DFT results

MgNiMn3O8 (R-3m, #166), temperature: 300, mass of: Ni, mass: 200.0 / Boltzmann equation in the hybrid HSE06, with Ni's mass set to 200 / mean frequency-normalised phonon broadening at room temperature from HSE06 Boltzmann transport with one element's atomic mass artificially changed: 1.04 % / κC/(κP + κC) at room temperature (phonon BTE, HSE06, mass substitution on one element): 2.95 % / relative contribution of four-phonon processes to the scattering of heat-carrying modes at room temperature, from the HSE06 Boltzmann transport equation with the atomic mass of one element modified: 5.0 % / 50% heat accumulation mean free path Λ50 at room temperature from the Boltzmann transport equation (HSE06, mass substitution on one element): 37.4 nm